We ran DFT-r2SCAN on Ta₂MoN₃ (10-11) (space group P-62m, hexagonal) (9.7 Å thick film) and found that its work function is 3.99 eV.
When Pd₂Te₃ (10-11) (space group R-3c, rhombohedral) (11.5 Å thick film) is calculated with MGGAC, the work function is 5.26 eV.
When the (101) surface of VPd6In (space group P4/mmm) (ending in Pd over VPd) is calculated with DFT-r2SCAN, the work function is 4.31 eV.
We ran DFT-HSE06 on LaAu₂GaSn (100) (space group P4/nmm, tetragonal) (4.5 Å thick film) and found that its work function is 3.64 eV.
When Ta₇W₅ (110) (space group P4/mmm, tetragonal) is calculated with DFT-r2SCAN, the work function is 4.85 eV.
We ran DFT-r2SCAN on TiIn₂ (114) (space group I4₁/amd, tetragonal) and found that its work function is 4.12 eV.
We ran DFT-r2SCAN on BaC₈ (001) (space group Fddd, orthorhombic) (top layer half a plane of Ba, then 8 C) and found that its work function is 2.35 eV.
When half-Heusler MgNiBi (110) (space group F-43m, cubic) (top layer MgNiBi, then MgNiBi) is calculated with DFT-r2SCAN, the work function is 4.21 eV.
When the (11-21) surface of CrRhAs (space group P-62m) (ending in 2 As over 2 Cr) is calculated with DFT-r2SCAN, the work function is 4.57 eV.
When the (20-1) surface of Sn2TeSe3 (space group Pm) (ending in Se over Te) is calculated with r²SCAN+rVV10, the work function is 5.28 eV.
When Pt₃In₇ (100) (space group Im-3m, cubic) (top layer half a plane of In, then PtIn₄) is calculated with DFT-r2SCAN, the work function is 4.27 eV.
We ran DFT-HSE06 on a thin (001)-oriented layer of Y₂PtSi (thickness: approx. 7 Å, indexing: ordered cell, substitution: La for outermost Y) and found that its work function is 1.96 eV.
When TaCo₅Al₄ (101) (space group P4/mmm, tetragonal) (8.2 Å thick film) is calculated with DFT-PBEsol, the work function is 4.12 eV.
When ZrZn₂Ge₂ (131) (space group Cmcm, orthorhombic) is calculated with DFT-r2SCAN, the work function is 4.42 eV.
When La₂Y₃Si₄ (001) (space group P2₁/c, monoclinic) (top layer Y, then La) is calculated with DFT-r2SCAN, the work function is 2.83 eV.
We ran r²SCAN+rVV10 on AuCu3-type PrSn₃ (211) and found that its work function is 3.84 eV.
We ran r²SCAN+rVV10 on Y₈SiTe₄Se₃ (0001) (space group R-3m, rhombohedral) (top layer 4 Y, then SiSe₃) and found that its work function is 3.77 eV.
We ran PBEsol+D3(BJ)-ATM on a (0001) slab of tricopper silicide (Cu₃Si) (space group P6₃/mmc, hexagonal) (10.2 Å thick film) and found that its work function is 4.97 eV.
We ran DFT-r2SCAN on Ti₃SiN₂ (10-12) (space group P6₃/mmc, hexagonal) and found that its work function is 3.50 eV.
We ran DFT-r2SCAN on the (101) surface of TaNb4Ga3 (space group I4/mcm) (9.1 Å film) and found that its work function is 4.14 eV.
We ran DFT-r2SCAN on a (100) slab of iron monoaluminide (FeAl) (space group P4/mmm, tetragonal) (top layer Al, then Fe) and found that its work function is 3.96 eV.
We ran DFT-r2SCAN on BaMg₃Ge₂ (001) (space group C2/m, monoclinic) (top layer half a plane of Mg, then Ba) and found that its work function is 2.49 eV.
When Y₃Ru₄Al₁₂ (10-10) (space group P6₃/mmc, hexagonal) (top layer 4 Al, then Y) is calculated with DFT-r2SCAN, the work function is 4.05 eV.
When RuGa₂ (010) (space group Fddd, orthorhombic) (top layer Ga, then Ru) is calculated with DFT-r2SCAN, the work function is 4.98 eV.